DFT results

PdAsSe [P213]; r²SCAN; ρ: 7.46 g cm⁻³; E_hull (compound itself excluded from the hull): -48 meV per atom; cohesive energy: 3.55 eV per atom; N(E_F): 0.52 per eV per atom [measured: PdAsSe (kalungaite, Pa-3): density 7.59 g/cm³ (calculated from X-ray cell, natural mineral)]
Cs2Co3S4 [P6_3/mmc, no. 194]; r²SCAN; electric field gradient V_zz at Cs: 1.91 ×10²¹ V/m²; Cs-site field-gradient asymmetry parameter: 0.00; unsigned quadrupole coupling constant (QCC) of Cs: 0.159 MHz; Cs NQR frequency ν_NQR (highest line): 0.034 MHz; electric field gradient V_zz at Co: 7.51 ×10²¹ V/m²; Co-site field-gradient asymmetry parameter: 0.46
theta-MnN [I4/mmm], +1.5% uniaxial strain along [110]; r²SCAN; net magnetic moment μ: 0.0 Bohr magnetons per atom
CdAlSbTe [R3m], at 600 K; r²SCAN+rVV10; ω at 50% κ_ph accumulation: 42 cm⁻¹; ω at 90% κ_ph accumulation: 87 cm⁻¹
C40 titanium disilicide; MS0; formation energy: -0.3 eV per atom [measured: TiSi2 (Fddd): formation enthalpy -42.9 kcal/mol (298 K)]
NaTlCdF6 [P4_2nm, no. 102]; r²SCAN; 6s orbital population per Tl atom (occupied states): 0.6; band center ε_6s − E_VBM of occupied Tl states: -4.58 eV; 6p orbital population per Tl atom (occupied states): 0.5; band center ε_6p − E_VBM of occupied Tl states: -2.31 eV; 4d orbital population per Cd atom (occupied states): 9.9; band center ε_4d − E_VBM of occupied Cd states: -4.57 eV
Rb2Al2Sb2O7 [P-3m1, no. 164], hole transport; HSE06 with spin–orbit coupling; max. power factor/τ (T = 300 K): 13 ×10¹⁰ W/(m K² s); max. power factor/τ (T = 600 K): 16 ×10¹⁰ W/(m K² s); max. power factor/τ (T = 900 K): 19 ×10¹⁰ W/(m K² s)
LaMg3As3 [Pnma, no. 62]; r²SCAN; calculated band gap: 0.8 eV